{"formula": "4H-AlN", "case": "hole transport", "xc": "HSE06 + SOC", "max. power factor/τ (T = 300 K) [×10¹⁰ W/(m K² s)]": 14, "max. power factor/τ (T = 600 K) [×10¹⁰ W/(m K² s)]": 38, "max. power factor/τ (T = 900 K) [×10¹⁰ W/(m K² s)]": 59}
{"formula": "hexagonal Rh2FeCuO5", "sg": "P6_3/mmc, no. 194", "xc": "r²SCAN+U", "formation energy from the elements [eV per atom]": -1.12}
{"formula": "Ru2Ge3", "sg": "P-4c2", "case": "holes", "xc": "r²SCAN + SOC", "remark": "The undoped crystal's own electrons and holes change the coefficient by 10 μV/K or more up to 10¹⁸ per cm³ at 600 K and up to 10¹⁹ at 900 K, and the second set's often at heavier doping and lower temperature too. Those values hang on the gap, and on giving electrons and holes the same relaxation time. HSE06 gives these bands a gap of 0.78 eV", "Seebeck coefficient at 900 K and a carrier concentration of 1e+18 cm⁻³ [μV/K]": 208, "Seebeck coefficient at 900 K and a carrier concentration of 1e+19 cm⁻³ [μV/K]": 235, "Seebeck coefficient at 900 K and a carrier concentration of 1e+20 cm⁻³ [μV/K]": 142, "Seebeck coefficient at 900 K and a carrier concentration of 1e+21 cm⁻³ [μV/K]": 82}
{"formula": "monoclinic GeTeBr", "sg": "C2/m, no. 12", "xc": "r²SCAN+rVV10", "E_above_hull [meV/atom]": 37, "cohesive energy per atom [eV per atom]": 2.96, "mass density [g/cc]": 4.93, "E_form (SOC) [eV per atom]": -0.273}
{"formula": "amorphous Si55Y36Mg9 oxide", "xc": "r²SCAN+rVV10", "remark": "a learned potential made the glass", "Cahill-Pohl lower limit to the thermal conductivity at 300 K [W m-1 K-1]": 1.1, "glass-limit thermal conductivity from Cahill's formula for T ≫ Θ_D [W m-1 K-1]": 1.2, "longitudinal speed of sound [km s⁻¹]": 5.77, "transverse sound speed c_T [km s⁻¹]": 3.27}
{"formula": "cubic SnIr6La12", "sg": "Im-3, no. 204", "xc": "r²SCAN", "average La Bader charge [e]": 1.10, "average Ir Bader charge [e]": -1.77, "average Sn Bader charge [e]": -1.97}
{"formula": "TlMgF3", "sg": "P63/mmc", "xc": "r²SCAN", "mass density [g/cc]": 6.75, "energy relative to the most stable decomposition products [meV/atom]": 1, "cohesive energy per atom [eV per atom]": 4.35}
{"formula": "trigonal Cr2Te3(10-10) surface", "sg": "P-31c, no. 163", "case": "outermost layer half a plane of Cr2Te4, subsurface Cr3Te4", "xc": "r²SCAN", "electron work function [eV]": 5.11}
{"formula": "Ca4Sn3Te7", "sg": "R-3m", "case": "(01-18) surface", "xc": "r²SCAN+rVV10", "E_surf [J/m²]": 0.49}
{"formula": "Ga2TeSe", "sg": "R3m", "xc": "rev-vdW-DF2", "atomic volume [Å3/atom]": 27.8}
{"formula": "orthorhombic CuAgS", "sg": "Pnma, no. 62", "case": "nitrogen replacing sulfur (NS), Δμ at the growth limit of lowest defect ΔH_f", "xc": "r²SCAN with HSE06 band edges", "energy of formation for net charge 0 with the electron chemical potential at the VBM [eV]": 3.62, "energy of formation for net charge -1 with the electron chemical potential at the VBM [eV]": 3.66}
{"formula": "MnIrS3", "sg": "R-3", "xc": "r²SCAN", "orbital-resolved DOS at E_F for Mn 3d (eV⁻¹ per Mn atom)": 0.31, "orbital-resolved DOS at E_F for Ir 5d (eV⁻¹ per Ir atom)": 0.34, "orbital-resolved DOS at E_F for S 3p (eV⁻¹ per S atom)": 0.26}